Calculated properties

According to r²SCAN, Sc₂HfS₅ (Cmcm, orthorhombic) has a constant-volume heat capacity at 50 K of 45.6 J/(mol K), a constant-volume heat capacity at 100 K of 103.2 J/(mol K), a constant-volume heat capacity at 200 K of 160.8 J/(mol K), a constant-volume heat capacity at 298 K of 180.0 J/(mol K), a constant-volume heat capacity at 600 K of 194.4 J/(mol K) and a constant-volume heat capacity at 1000 K of 197.6 J/(mol K).